Crystal, Symmetry, System, Theory, Band gap by G0W0 from r2SCAN with spin-orbit coupling [eV], Splitting of the conduction edge between the spins by G0W0 from r2SCAN with spin-orbit coupling [eV], Margin from the conduction edge up to the lowest empty d level by G0W0 from r2SCAN with spin-orbit coupling [eV]
orthorhombic CuF2, "Pnnm, No. 58", start: r²SCAN, spin-polarised G0W0@r²SCAN (with r²SCAN+U's spin-orbit coupling added), 2.76, 2.34, 0.00